Calculated properties

compound & space group & method & remark & result \\
\hline
RuRh$_2$Co & R$\bar{3}$m, No. 166 & r2SCAN meta-GGA & another spin order may be lower & magnetic moment 2.34 μB/formula unit \\
FeCo$_2$Ni$_2$ & I4/mmm, No. 139 & WC & - & magnetic moment per formula unit 7.29 μB \\
W$_3$CrB$_4$ & Amm2, No. 38 & r2SCAN meta-GGA & - & magnetic moment per formula unit 1.87 μB \\
FeTiTaO6 & P42nm & r2SCAN+U & - & total magnetic moment 0.00 μB/formula unit \\
Hg$_5$SbTe$_4$ & I$\bar{4}$m2, No. 119 & r2SCAN+rVV10 & - & magnetic moment per formula unit 0.00 μB \\
Fr2Nd2MgCdPo6 & Amm2 & r2SCAN+rVV10 & 4f moments left out & total magnetic moment per formula unit 0.00 μB \\
Be16Ge8Si7CP32 & I-4 & r2SCANh & - & net moment 0.00 μB/formula unit \\
Ni$_2$MoSe$_5$ & P$\bar{3}$, No. 147 & r2SCAN+rVV10 & - & total magnetic moment 0.37 μB/formula unit \\